Calculated properties

r2SCAN run on Cu₆SnWS₈ (P4̄m2) finished: cell volume (Z = 1) = 299.8 Å³, volume per atom = 18.74 Å³
r2SCAN run on CaSc2In9 (P4/mmm) finished: volume of the conventional unit cell = 283.1 Å³, number of atoms in the cell = 12
PW91 run on w-InN finished: cell volume V = 63.77 Å³, number of formula units Z = 2
rev-vdW-DF2 run on Ge2SiC3 (P3m1) finished: volume of the unit cell = 73.86 Å³, number of atoms in the cell = 6